Simulation summary

At the r²SCAN level, ZnZrHf (I4mm) shows an imaginary part of the interband dielectric function at 3 eV of 17 and an imaginary part of the interband dielectric function at 5 eV of 9.9.
At the r2SCAN with HSE06 band edges level, K on Ba's site in Ba2InO3F (P4/nmm) (site 2c at 0.25 0.25 0.38) (remark: further charges may be stable) shows a no. of unpaired electrons for defect charge 0 of 1 and a no. of unpaired electrons for defect charge -1 of 0.00.